Task: estimate the r2SCAN+rVV10 result for Sn2Se2S (space group Immm).
Answer: band centre from the Fermi level (filled shells, S 3p) -3.33 eV

Q: What does r2SCAN+rVV10 give for Y2ScSb3 (space group C2/m)?
A: The band centre from the Fermi level (filled shells, Sb 5p) is -2.34 eV.

Q: What does r2SCAN+rVV10 give for BaYbCdSb2 (space group Cmc21, orthorhombic)?
A: The band centre from the Fermi level (filled shells, Cd 4d) is -9.66 eV, the electrons per atom (filled shells, Sb 5s) is 1.6, the band centre from the Fermi level (filled shells, Sb 5s) is -9.57 eV, the electrons per atom (filled shells, Sb 5p) is 4.4 and the band centre from the Fermi level (filled shells, Sb 5p) is -2.57 eV.

Task: estimate the r2SCAN+rVV10 result for telluronevskite (Bi3TeSe2).
Answer: band centre from the Fermi level (filled shells, Te 5p) -2.97 eV, electrons per atom (filled shells, Se 4p) 4.4 and band centre from the Fermi level (filled shells, Se 4p) -3.27 eV